| crystal | space group | functional | calculated energy difference ΔE (absorption onset minus band gap) [eV] | direct absorption edge (α = 10 μm⁻¹) [eV] | α at 589 nm (direct transitions only) [per μm] | limiting efficiency of a 0.5-micrometre-thick solar cell based on the direct absorption spectrum [%] |
|---|---|---|---|---|---|---|
| monoclinic ScBaBS4 | P2_1/m | r2SCAN shifted to the HSE06 gap | 0.47 | 3.65 | 0.00 | 6.6 |
| PbS | P63/mmc | r2SCAN+rVV10 shifted to the HSE06 gap | 0.69 | 2.15 | 6.9 | 2.4 |
| orthorhombic VK2Cl6 | Immm | r2SCAN+U+rVV10 shifted to the HSE06 gap | 0.45 | 2.74 | 0.00 | 7.2 |
| orthorhombic ScSbTe | Pnma | r2SCAN+rVV10 shifted to the HSE06 gap | 0.50 | 0.89 | 48 | 3.0 |
| triclinic C15H9NO6 | P-1 | r2SCAN+rVV10 shifted to the HSE06 gap | 0.03 | 2.76 | 0.00 | 10.5 |
| CaFe2(PO4)2(OH) | Pbam | r2SCAN+U shifted to the HSE06 gap | 1.48 | 2.78 | 0.00 | 6.0 |
| orthorhombic BiRb4F | Cmcm | r2SCAN shifted to the HSE06 gap + spin-orbit coupling | 0.15 | 1.47 | 23 | 8.3 |
| monoclinic ThCdRb2Se4 | P2/m | r2SCAN+rVV10 shifted to the HSE06 gap | 0.42 | 3.25 | 0.00 | 6.7 |
| rhombohedral Cu2TlAsBr6 | R-3 | r2SCAN+rVV10 shifted to the HSE06 gap | 0.02 | 2.69 | 0.00 | 11.0 |
| hexagonal Al2CuAgO4 | P-6m2 | r2SCAN shifted to the HSE06 gap | 1.22 | 4.22 | 0.00 | 0.7 |
| triclinic AuAgF5 | P-1 | r2SCAN shifted to the HSE06 gap | 0.03 | 2.51 | 0.00 | 12.2 |
| Tl2OsBr2Cl4 | C2/m | r2SCAN+rVV10 shifted to the HSE06 gap | 0.10 | 2.50 | 1.9 | 20.9 |